Simulation summary

orthorhombic ZrWO5 (Cmcm) / PBE / volume of the conventional unit cell: 563.9 Å³ / number of atoms in the cell: 28